DFT results

crystal & space group & method & result \\
\hline
YScSi$_{2}$O$_{7}$ & C2, #5 & PET-OMAD-S (machine-learned potential) & directionally averaged linear coefficient of thermal expansion (CTE) at 300 K 0.819 ppm/°C; average Grüneisen parameter at 300 K 0.146; Cp (300 K) 188.6 J/(mol K); S at 298.15 K 178.0 J/(mol K) \\
Ti$_{6}$PdSn$_{2}$ & P$\bar{6}$2m, #189 & r²SCAN & energy above the convex hull 63 meV/atom; cohesive energy E$_{c}$ 4.65 eV/atom; electronic density of states at the Fermi level N(E$_{F}$) 0.65 per eV per atom; Sommerfeld parameter γ from the bare DOS at E$_{F}$ 13.68 mJ/(mol K²); theoretical density 6.39 g/cm3; formation energy with SOC -0.348 eV/atom \\
Pd$_{3}$Se$_{2}$ & C2/c, #15 & r²SCAN & energy above the convex hull 83 meV/atom; cohesive energy E$_{c}$ 3.72 eV/atom; electronic density of states at the Fermi level N(E$_{F}$) 0.70 per eV per atom; Sommerfeld parameter γ from the bare DOS at E$_{F}$ 8.20 mJ/(mol K²); theoretical density 9.05 g/cm3 \\
La$_{2}$NiP & Pnma, #62 & PBEsol+DMFT & electronic heat capacity coefficient 6.356 mJ/(mol K²) \\
Hf$_{7}$Si & Fmmm, #69 & PET-MAD, harmonic, at constant volume, on a structure that the potential relaxed and DFT didn't & harmonic heat capacity at 298 K by a learned potential 190.4 J/(mol K) \\
Ca$_{3}$Au$_{2}$Zn$_{9}$ & Immm, #71 & r²SCAN & energy above the convex hull 46 meV/atom; cohesive energy E$_{c}$ 2.25 eV/atom; electronic density of states at the Fermi level N(E$_{F}$) 0.36 per eV per atom; Sommerfeld parameter γ from the bare DOS at E$_{F}$ 11.8 mJ/(mol K²); theoretical density 7.13 g/cm3; formation energy with SOC -0.377 eV/atom \\
Ti$_{3}$W$_{5}$ & Im$\bar{3}$m, #229 & r²SCAN & softest optical mode frequency at q = 0 (negative if unstable) 110.7 1/cm; directionally averaged linear coefficient of thermal expansion (CTE) at 300 K 6.311 ppm/°C; average Grüneisen parameter at 300 K 1.710; Cp (300 K) 196.08 J/(mol K); S at 298.15 K 271.28 J/(mol K) \\
Hf$_{2}$Pd$_{9}$Ga & P4/mmm, #123 & r²SCAN & energy above the convex hull 1 meV/atom; cohesive energy E$_{c}$ 5.14 eV/atom; electronic density of states at the Fermi level N(E$_{F}$) 0.21 per eV per atom; Sommerfeld parameter γ from the bare DOS at E$_{F}$ 6.0 mJ/(mol K²); theoretical density 12.42 g/cm3; formation energy with SOC -0.766 eV/atom \\